Ru4CSi3 (R3); r2SCAN meta-GGA; cell volume (hexagonal axes, 24 atoms) 301.4 Å³
cubic Ni$_{3}$Si (trinickel silicide) (#225); HISS; unit-cell volume (16 atoms) 164.6 Å³
monoclinic InAlN$_{2}$ (#8); SevenNet-l3i5+D3(BJ) (machine-learned potential); cell volume V 206.0 Å³; number of atoms in the cell 16
ferroelectric lithium tantalate; DFT-LDA; unit cell volume (hexagonal axes) 306.6 Å³; number of formula units Z 6
Mg3STe2 (Imm2); HSE06 hybrid DFT; unit cell volume (Z = 2) 353.9 Å³
cubic Ba$_{2}$Au$_{6}$In (#225); DFT (PBEsol); unit cell volume (Z = 4) 886.1 Å³; volume per atom 24.61 Å³
monoclinic RbSn$_{2}$B$_{7}$N$_{7}$(PF$_{6}$)F$_{4}$ (#7); HSE06 hybrid DFT; unit-cell volume (56 atoms) 997.4 Å³; volume per atom 17.81 Å³
ZrPtAs2Cl2 (P2/m); PBE+D3(BJ); unit-cell volume (6 atoms) 127.7 Å³
Mg3CrO6 (R3); MS2; volume of the conventional unit cell (hexagonal axes) 297.2 Å³; number of atoms in the cell 30
monoclinic Na$_{2}$Li$_{2}$Zn$_{2}$SeS$_{3}$ (#8); r2SCAN meta-GGA; cell volume V 376.3 Å³; number of atoms in the cell 20; volume per atom 18.82 Å³
tetragonal Tl$_{4}$BiSb$_{3}$ (#139); HSE06+D3(BJ); unit-cell volume 442.3 Å³; number of atoms in the cell 16; volume per atom 27.65 Å³
orthorhombic CsSc$_{2}$Zr$_{14}$Ga$_{4}$Si$_{10}$Sb$_{2}$ (#65); r2SCAN meta-GGA; volume of the conventional unit cell 1309 Å³; number of formula units Z 2
orthorhombic C$_{10}$H$_{10}$Ru (#62); HSE06+D3; volume of the conventional unit cell (84 atoms) 801.4 Å³
hexagonal Li$_{8}$TiO$_{6}$ (#185); rigid-ion Morse (force field); unit-cell volume 293.1 Å³; number of atoms in the cell 30
monoclinic Y$_{8}$Si (#12); r2SCAN meta-GGA; unit-cell volume 1126 Å³; number of formula units Z 4; volume per atom 31.28 Å³
orthorhombic Co$_{7}$Rh (#44); DFT (PBEsol); volume of the conventional unit cell (16 atoms) 174.2 Å³; volume per atom 10.89 Å³